{"formula": "2H delafossite AgAlO2", "case": "Al 2p photoelectron line, reference: aluminium, in space group 225", "xc": "r2SCAN meta-GGA", "binding energy from the valence band top [eV]": 72.56, "binding energy shift [eV]": -0.14, "initial state part of the shift [eV]": -2.12, "screening part of the shift [eV]": 1.97}
{"formula": "GaAl7O12", "sg": "R-3", "case": "Ga 2p3/2 core level", "xc": "HSE06 hybrid DFT", "binding energy from the valence band top [eV]": 1111.79}
{"formula": "ferroelectric LiTaO3", "case": "Ta 4f photoelectron line, reference: tantalum, in space group 229", "xc": "r2SCAN meta-GGA", "binding energy from the valence band top [eV]": 23.22, "binding energy shift [eV]": 1.62, "initial state part of the shift [eV]": -0.27, "screening part of the shift [eV]": 1.88}
{"formula": "beta-Sr2SiO4", "case": "Si 2p photoelectron line, reference: silicon, in space group 227", "xc": "r2SCAN meta-GGA", "binding energy from the valence band top [eV]": 98.78, "binding energy shift [eV]": -0.01, "initial state part of the shift [eV]": -2.16, "screening part of the shift [eV]": 2.16}
{"formula": "orthorhombic In1 Mg1 Mo1 O4", "sg": "Imma, orthorhombic", "case": "Mg 2p photoelectron line, reference: magnesium, in space group 194", "xc": "r2SCAN meta-GGA", "binding energy from the valence band top [eV]": 50.36, "binding energy shift [eV]": 0.86, "initial state part of the shift [eV]": -1.23, "screening part of the shift [eV]": 2.09}
{"formula": "Ca3Ti2O7", "sg": "Cmc21", "case": "Ca 2p3/2 core level", "xc": "HSE06 hybrid DFT", "binding energy from the valence band top [eV]": 342.56}
{"formula": "orthorhombic Ga1 O4 V1", "sg": "Cmcm, orthorhombic", "case": "Ga 2p3/2 photoelectron line", "xc": "HSE06 hybrid DFT", "binding energy from the valence band top [eV]": 1111.82}
{"formula": "monoclinic Co1 Mo1 O6 Sr2", "sg": "C2/m, monoclinic", "case": "Sr 3d5/2 photoelectron line", "xc": "HSE06 hybrid DFT", "binding energy from the valence band top [eV]": 130.61}
{"formula": "skippenite (Bi2TeSe2)", "sg": "R-3m, rhombohedral", "case": "Te 3d photoelectron line, reference: NiTe2, in space group 164", "xc": "r2SCAN meta-GGA", "binding energy from the valence band top [eV]": 571.76, "binding energy shift [eV]": -0.86, "initial state part of the shift [eV]": -1.34, "screening part of the shift [eV]": 0.48}
{"formula": "wurtz-stannite AgCd2GaS4", "case": "Ga 2p3/2 photoelectron line", "xc": "HSE06 hybrid DFT", "binding energy from the valence band top [eV]": 1113.46}
{"formula": "CaTiF6", "sg": "Fm-3m", "case": "Ti 2p3/2 core level", "xc": "HSE06 hybrid DFT", "binding energy from the valence band top [eV]": 455.98}
{"formula": "Ba4MnRuO8", "sg": "Cmmm", "case": "Ba 3d5/2 core level", "xc": "r²SCAN+U", "binding energy from the valence band top [eV]": 777.64}
{"formula": "anticotunnite Li2O", "case": "Li 1s photoelectron line, reference: lithium, in space group 229", "xc": "r2SCAN meta-GGA", "binding energy from the valence band top [eV]": 53.00, "binding energy shift [eV]": -1.70, "initial state part of the shift [eV]": -3.93, "screening part of the shift [eV]": 2.23}
{"formula": "monoclinic La1 Nb1 O6 Ti1", "sg": "C2, monoclinic", "case": "O 1s photoelectron line, reference: IrO2, in space group 136", "xc": "r2SCAN meta-GGA", "binding energy from the valence band top [eV]": 527.51, "binding energy shift [eV]": -2.49, "initial state part of the shift [eV]": -3.72, "screening part of the shift [eV]": 1.23}
{"formula": "tetragonal O12 Pb4 Ti1 Zr3", "sg": "I4mm, tetragonal", "case": "Zr 3d5/2 photoelectron line", "xc": "HSE06 hybrid DFT", "binding energy from the valence band top [eV]": 178.19}
{"formula": "6H-SiC", "sg": "P63mc, hexagonal", "case": "Si 2p photoelectron line, reference: silicon, in space group 227", "xc": "r2SCAN meta-GGA", "binding energy from the valence band top [eV]": 99.12, "binding energy shift [eV]": 0.33, "initial state part of the shift [eV]": -0.49, "screening part of the shift [eV]": 0.82}
{"formula": "Sr4Hf3O10", "sg": "I4/mmm", "case": "O 1s core level, reference: IrO2, in space group 136", "xc": "r2SCAN meta-GGA", "binding energy from the valence band top [eV]": 527.84, "binding energy shift [eV]": -2.16, "initial state part of the shift [eV]": -3.81, "screening part of the shift [eV]": 1.64}
{"formula": "orthorhombic Ba1 F4 O1 Ti1", "sg": "Pbcm, orthorhombic", "case": "O 1s photoelectron line", "xc": "HSE06 hybrid DFT", "binding energy from the valence band top [eV]": 526.13}
{"formula": "rhombohedral Ba1 O24 P6 Zr4", "sg": "R-3, rhombohedral", "case": "P 2p3/2 photoelectron line", "xc": "HSE06 hybrid DFT", "binding energy from the valence band top [eV]": 129.85}
{"formula": "n = 3 Ruddlesden–Popper Sr4Ti3O10", "case": "O 1s photoelectron line, reference: IrO2, in space group 136", "xc": "r2SCAN meta-GGA", "binding energy from the valence band top [eV]": 527.75, "binding energy shift [eV]": -2.25, "initial state part of the shift [eV]": -3.46, "screening part of the shift [eV]": 1.22}
{"formula": "InAlP2", "sg": "I-42d", "case": "Al 2p3/2 core level", "xc": "HSE06 hybrid DFT", "binding energy from the valence band top [eV]": 72.41}
{"formula": "trigonal Ba1 Ca2 Mg1 O8 Si2", "sg": "P-3, trigonal", "case": "Ca 2p3/2 photoelectron line", "xc": "HSE06 hybrid DFT", "binding energy from the valence band top [eV]": 343.14}
{"formula": "monoclinic Ca1 O6 V2", "sg": "C2/m, monoclinic", "case": "V 2p photoelectron line, reference: vanadium, in space group 229", "xc": "r2SCAN meta-GGA", "binding energy from the valence band top [eV]": 514.53, "binding energy shift [eV]": 2.43, "initial state part of the shift [eV]": 0.37, "screening part of the shift [eV]": 2.06}
{"formula": "β-InSe", "case": "In 3d photoelectron line, reference: indium, in space group 139", "xc": "r2SCAN meta-GGA", "binding energy from the valence band top [eV]": 444.42, "binding energy shift [eV]": 0.52, "initial state part of the shift [eV]": -0.27, "screening part of the shift [eV]": 0.79}